C₁₆H₁₀CuN₁₂ [P-1, no. 2]
functional: r²SCAN+rVV10 shifted to the HSE06 gap
onset of direct absorption at 1 per μm: 3.54 eV
calculated onset above band gap: 0.01 eV
onset of direct absorption at 10 per μm: 4.99 eV
direct absorption at 589 nm: 0.00 per μm
efficiency of an ideal solar cell 0.5 μm thick by direct absorption: 1.1 %

cesium sodium manganese chloride CsNaMnCl₄ [P2₁/m, no. 11]
functional: r²SCAN+U+rVV10 shifted to the HSE06 gap
onset of direct absorption at 1 per μm: 5.70 eV
calculated onset above band gap: 0.33 eV
onset of direct absorption at 10 per μm: 6.62 eV
direct absorption at 589 nm: 0.00 per μm
efficiency of an ideal solar cell 0.5 μm thick by direct absorption: 0.0 %

manganese gallium aluminum selenide MnGaAlSe₄ [I-4, no. 82]
functional: r²SCAN+rVV10 shifted to the HSE06 gap
onset of direct absorption at 1 per μm: 3.28 eV
calculated onset above band gap: 0.17 eV
onset of direct absorption at 10 per μm: 3.57 eV
direct absorption at 589 nm: 0.00 per μm
efficiency of an ideal solar cell 0.5 μm thick by direct absorption: 2.5 %

Ba4PbF10 [I4/mmm]
functional: r²SCAN shifted to the HSE06 gap + spin-orbit coupling
onset of direct absorption at 1 per μm: 6.29 eV
calculated onset above band gap: 0.97 eV
onset of direct absorption at 10 per μm: 6.29 eV
direct absorption at 589 nm: 0.00 per μm
efficiency of an ideal solar cell 0.5 μm thick by direct absorption: 0.0 %

cadmium manganese iodide Cd₂MnI₆ [P-31m, no. 162]
functional: r²SCAN+U+rVV10 shifted to the HSE06 gap
onset of direct absorption at 1 per μm: 3.56 eV
calculated onset above band gap: 0.37 eV
onset of direct absorption at 10 per μm: 3.91 eV
direct absorption at 589 nm: 0.00 per μm
efficiency of an ideal solar cell 0.5 μm thick by direct absorption: 1.1 %

cesium hafnium fluoride Cs₂HfF₆ [P-3m1, no. 164]
functional: r²SCAN shifted to the HSE06 gap
onset of direct absorption at 1 per μm: 9.75 eV
calculated onset above band gap: 0.17 eV
onset of direct absorption at 10 per μm: 9.95 eV
direct absorption at 589 nm: 0.00 per μm
efficiency of an ideal solar cell 0.5 μm thick by direct absorption: 0.0 %

ordered Rb₀.₂Na₀.₈Br [C2/m, no. 12]
functional: r²SCAN+rVV10 shifted to the HSE06 gap
onset of direct absorption at 1 per μm: 5.37 eV
calculated onset above band gap: 0.02 eV
onset of direct absorption at 10 per μm: 6.13 eV
direct absorption at 589 nm: 0.00 per μm
efficiency of an ideal solar cell 0.5 μm thick by direct absorption: 0.0 %

Li₂Ge₂O₅ [Ccc2, no. 37]
functional: r²SCAN shifted to the HSE06 gap
onset of direct absorption at 1 per μm: 5.53 eV
calculated onset above band gap: 0.20 eV
onset of direct absorption at 10 per μm: 6.50 eV
direct absorption at 589 nm: 0.00 per μm
efficiency of an ideal solar cell 0.5 μm thick by direct absorption: 0.0 %

NaGaGe2O6 [C2/c]
functional: r²SCAN shifted to the HSE06 gap
onset of direct absorption at 1 per μm: 5.14 eV
calculated onset above band gap: 0.34 eV
onset of direct absorption at 10 per μm: 5.84 eV
direct absorption at 589 nm: 0.00 per μm
efficiency of an ideal solar cell 0.5 μm thick by direct absorption: 0.0 %

C13H11BF2N2O [P-1]
functional: r²SCAN+rVV10 shifted to the HSE06 gap
onset of direct absorption at 1 per μm: 3.41 eV
calculated onset above band gap: 0.02 eV
onset of direct absorption at 10 per μm: 3.43 eV
direct absorption at 589 nm: 0.00 per μm
efficiency of an ideal solar cell 0.5 μm thick by direct absorption: 1.6 %

lanthanum oxide La₂O₃ [R-3c, no. 167]
functional: r²SCAN shifted to the HSE06 gap
onset of direct absorption at 1 per μm: 5.50 eV
calculated onset above band gap: 0.35 eV
onset of direct absorption at 10 per μm: 5.94 eV
direct absorption at 589 nm: 0.00 per μm
efficiency of an ideal solar cell 0.5 μm thick by direct absorption: 0.0 %

KLiZnO2 [C2/m]
functional: r²SCAN shifted to the HSE06 gap
onset of direct absorption at 1 per μm: 3.99 eV
calculated onset above band gap: 0.03 eV
onset of direct absorption at 10 per μm: 4.86 eV
direct absorption at 589 nm: 0.00 per μm
efficiency of an ideal solar cell 0.5 μm thick by direct absorption: 0.0 %

Li2HP3O9 [P1]
functional: r²SCAN shifted to the HSE06 gap
onset of direct absorption at 1 per μm: 8.58 eV
calculated onset above band gap: 0.74 eV
onset of direct absorption at 10 per μm: 9.31 eV
direct absorption at 589 nm: 0.00 per μm
efficiency of an ideal solar cell 0.5 μm thick by direct absorption: 0.0 %

monoclinic SiP₂O₇
functional: r²SCAN shifted to the HSE06 gap
onset of direct absorption at 1 per μm: 9.17 eV
calculated onset above band gap: 0.92 eV
onset of direct absorption at 10 per μm: 9.97 eV
direct absorption at 589 nm: 0.00 per μm
efficiency of an ideal solar cell 0.5 μm thick by direct absorption: 0.0 %

samarium indium tin bromide SmInSnBr₆ [P312, no. 149]
functional: r²SCAN+rVV10 shifted to the HSE06 gap
remark: 4f levels left out
onset of direct absorption at 1 per μm: 3.58 eV
calculated onset above band gap: 0.16 eV
onset of direct absorption at 10 per μm: 3.82 eV
direct absorption at 589 nm: 0.00 per μm
efficiency of an ideal solar cell 0.5 μm thick by direct absorption: 0.9 %

Cs₄Y₂O₆ [C2/m, no. 12]
functional: r²SCAN shifted to the HSE06 gap
onset of direct absorption at 1 per μm: 4.14 eV
calculated onset above band gap: 0.10 eV
onset of direct absorption at 10 per μm: 5.08 eV
direct absorption at 589 nm: 0.00 per μm
efficiency of an ideal solar cell 0.5 μm thick by direct absorption: 0.0 %

C₆H₉AsO₆ [R3c, no. 161]
functional: r²SCAN+rVV10 shifted to the HSE06 gap
onset of direct absorption at 1 per μm: 6.40 eV
calculated onset above band gap: 0.08 eV
onset of direct absorption at 10 per μm: 6.41 eV
direct absorption at 589 nm: 0.00 per μm
efficiency of an ideal solar cell 0.5 μm thick by direct absorption: 0.0 %

TiLaSbO₆ [P-31c, no. 163]
functional: r²SCAN shifted to the HSE06 gap
onset of direct absorption at 1 per μm: 5.09 eV
calculated onset above band gap: 0.27 eV
onset of direct absorption at 10 per μm: 5.21 eV
direct absorption at 589 nm: 0.00 per μm
efficiency of an ideal solar cell 0.5 μm thick by direct absorption: 0.0 %